First-principles data

rVV10 predicts that Mo substituting for Nb (site 1 of 2) in NbS3-I (P-1) (1 in 8) has a substitution energy of 1.8 eV.
rVV10 gives MoS2 (R-3m) a N(E) within ~0.4 eV of E_F of 0.501 states/eV per atom and a highest Gamma-point phonon wavenumber of the calculated cell of 375.7 cm⁻¹.
r²SCAN gives LiGeBO4 (I-4) an electron DOS mass m_de of 0.59 m_e, a 300 K effective density of conduction-band states N_C of 1.1e+19 cm⁻³, an energy difference between the first and second conduction bands of 2.89 eV, a m_h* of 4.9 m_e, an effective hole mass for density of states calculations of 15 m_e and a N_V (300 K) of 1.4e+21 cm⁻³.
r²SCAN gives Co2Rh2Ir3 (C2/m) a formation energy per atom of 0.0 eV per atom.
r²SCAN gives LaY2Ni3In3 (Amm2) an imaginary part of the dielectric constant due to interband transitions at 3 eV of 16 and an imaginary part of the dielectric constant due to interband transitions at 5 eV of 6.4.
r2SCAN+U gives Ti2SnO6 (C2/m) a shear modulus of 91 GPa and an E of 239 GPa.
an optimally tuned hybrid with spin-orbit coupling gives CuCdAlTe3 (Cm) a calculated band-gap energy of 1.7 eV.
r²SCAN gives Hf3Ni2RhGa3 (P-62m) an unscreened Drude ħω_p of 2.92 eV, a lowest principal unscreened plasma frequency of 1.23 eV, a first (lowest) plasmon energy of 17.56 eV, a solar absorptance α_s (opaque) of 49 %, a visible light transmittance of a 10 nm film of 18 % and a hyperbolic window width of 0.23 eV.
r²SCAN gives NiPd2Zn (I4/mmm) an electric field gradient (EFG) V_zz at nickel nuclei of 5.45 ×10²¹ V/m², a Ni quadrupolar asymmetry parameter η_Q of 0.00, a magnitude of the Ni quadrupole coupling constant of 21.4 MHz, a maximum nickel nuclear quadrupole resonance (NQR) frequency of 10.7 MHz, an electric field gradient (EFG) V_zz at palladium nuclei of 3.57 ×10²¹ V/m² and a Pd quadrupolar asymmetry parameter η_Q of 0.00.
HSE06+SOC predicts that free carriers (electrons) in SrSb2O4 (C2/m) has a peak thermoelectric power factor per relaxation time at room temperature for a thermopower magnitude of 100 μV/K or more of 9.7 ×10¹⁰ W/(m K² s).
r²SCAN predicts that Pd4PtAg3 (C2/m) has a real permittivity ε′ at 633 nm of -11 and an Im(ε) at 633 nm of 17.
r²SCAN predicts that Ni7PtSi8 (P-1) has a maximum phonon frequency of 434 cm⁻¹, an arithmetic mean of the phonon frequencies of 253 cm⁻¹, a Θ_D from the first moment of the phonon DOS of 486 K, a widest phononic band gap of 11 cm⁻¹, a ZPVE of 47.1 meV atom⁻¹ and a c_V(298 K) of 0.419 J g⁻¹ K⁻¹.
r²SCAN gives In2AlN3 (Cmc21) a static dielectric constant of 11.
r²SCAN predicts that Ca2CuRhN2 (Pmmm) has a 3d-projected local density of states at the Fermi level per eV per calcium atom of 0.13, a 3d-projected local density of states at the Fermi level per eV per copper atom of 0.52, a 4d-projected local density of states at the Fermi level per eV per rhodium atom of 0.47 and a 2p-projected local density of states at the Fermi level per eV per nitrogen atom of 0.49.
r²SCAN gives C14 TaCo2 (at 300 K) a median mean free path (MFP) of heat-conducting phonons of 18 nm, a median heat-carrier speed of 2.0 km/s and a median lifetime of the phonons responsible for heat conduction of 11 ps.
r²SCAN gives LaNiAs (I41md) a magnitude of the Ni quadrupole coupling constant of 34.9 MHz, a maximum nickel nuclear quadrupole resonance (NQR) frequency of 17.5 MHz, an electric field gradient (EFG) V_zz at arsenic nuclei of -4.14 ×10²¹ V/m², an As quadrupolar asymmetry parameter η_Q of 0.13, a magnitude of the As quadrupole coupling constant of 31.1 MHz and a maximum arsenic nuclear quadrupole resonance (NQR) frequency of 15.6 MHz.